YSc2InN4 (Pmm2, orthorhombic)
functional: PET-OMat-S+D3(BJ) (machine-learned potential)
volume of the conventional unit cell (8 atoms): 99.27 Å³
volume per atom: 12.41 Å³

MgAg4As2 (R-3m, rhombohedral)
functional: PET-OMat-S (machine-learned potential)
unit cell volume (hexagonal axes): 394.7 Å³
number of atoms in the cell: 21

HfH2S2 (C2/m)
functional: rVV10
conventional cell volume (Z = 2): 190.7 Å³

YTiMoIr2 (I-4m2)
functional: PBEsol
unit cell volume: 188.4 Å³
number of atoms in the cell: 10
volume per atom: 18.84 Å³

CuO (P-1, triclinic)
functional: r²SCAN+U+rVV10
volume of the unit cell: 196.0 Å³
number of atoms in the cell: 20
volume per atom: 9.800 Å³

α-BeO
functional: r²SCAN+rVV10
volume of the unit cell (Z = 2): 27.28 Å³

Hg2STe (R3m, rhombohedral)
functional: LDA
unit cell volume (hexagonal axes): 347.9 Å³
number of formula units Z: 3
volume per atom: 28.99 Å³

V2Al (I4/mmm, tetragonal)
functional: HSEsol
conventional cell volume: 81.60 Å³
number of formula units Z: 2

Mo4CoPt2Ni (Amm2, orthorhombic)
functional: MACE-MPA-0 (machine-learned potential)
unit cell volume (Z = 2): 227.6 Å³

PdCuC (P1, triclinic)
functional: r²SCAN
unit cell volume: 861.1 Å³
number of atoms in the cell: 72

rock-salt AgCl (Fm-3m)
functional: PBE+D3(BJ)
unit cell volume: 168.9 Å³
number of formula units Z: 4

LiBa2P (P63/mmc, hexagonal)
functional: BEEF-vdW
cell volume (Z = 2): 295.0 Å³

Ca6Ga2Sn (Immm, orthorhombic)
functional: r²SCAN
unit cell volume: 1115 Å³
number of formula units Z: 4

LiCa2Ta3O10 (I-4m2)
functional: r²SCAN
unit-cell volume (Z = 2): 418.2 Å³

Ba3Mo2O8 (C2/c, monoclinic)
functional: r²SCAN+U
volume of the conventional unit cell: 883.5 Å³
number of formula units Z: 4

MnPtCoAl (F-43m)
functional: SevenNet-0 (machine-learned potential)
cell volume: 215.5 Å³
number of atoms in the cell: 16

Pd7SnBi2As2 (I4/mmm, tetragonal)
functional: r²SCAN
volume of the conventional unit cell (Z = 2): 477.6 Å³

Ti3BO (Pnma)
functional: r²SCAN
unit-cell volume: 230.0 Å³
number of formula units Z: 4

Cs2Ba2PAs (P4mm)
functional: PBEsol
unit cell volume: 251.9 Å³
number of formula units Z: 1
volume per atom: 41.99 Å³

Lu2Al3P3S3 (Pmm2, orthorhombic)
functional: PBEsol
unit-cell volume (11 atoms): 268.8 Å³

AlB2-type ZrB2 (P6/mmm, hexagonal)
functional: r²SCAN
cell volume V (3 atoms): 30.86 Å³
volume per atom: 10.29 Å³

SrMg2TeO6 (R-3, rhombohedral)
functional: PBEsol
unit cell volume (hexagonal axes, Z = 3): 381.4 Å³

CsRbAsBr5 (Imm2)
functional: SCAN+rVV10
unit cell volume (Z = 2): 589.9 Å³

Rb2SnBr3Cl3 (Fmm2)
functional: PBE
conventional cell volume (Z = 4): 1242 Å³
volume per atom: 34.49 Å³

La2CdP4 (P21, monoclinic)
functional: r²SCAN
unit cell volume: 333.6 Å³
number of formula units Z: 2

MgZnScAs2 (P3m1, trigonal)
functional: PBEsol
unit cell volume (5 atoms): 97.07 Å³
volume per atom: 19.41 Å³

CoZn2Al6 (P-62m, hexagonal)
functional: SevenNet-0 (machine-learned potential)
remark: doubtful: it relaxed to a cell whose proportions differ from the given one's by over 8%
volume of the unit cell (Z = 1): 143.4 Å³

Ni3Pt (I4/mmm, tetragonal)
functional: LDA
unit cell volume: 90.47 Å³
number of atoms in the cell: 8
volume per atom: 11.31 Å³

WTaGeSi3 (Cm, monoclinic)
functional: PET-MAD-S 1.6 (machine-learned potential)
conventional cell volume: 171.1 Å³
number of formula units Z: 2
volume per atom: 14.26 Å³

NbRuMo4 (Cmmm)
functional: vdW-DF-cx
unit cell volume (Z = 2): 185.2 Å³

AuPbAs (P213)
functional: r²SCAN+SOC
unit cell volume: 282.4 Å³
number of atoms in the cell: 12
volume per atom: 23.53 Å³

Ta2TiMo9 (Immm, orthorhombic)
functional: HSE06
volume of the unit cell: 378.5 Å³
number of atoms in the cell: 24
volume per atom: 15.77 Å³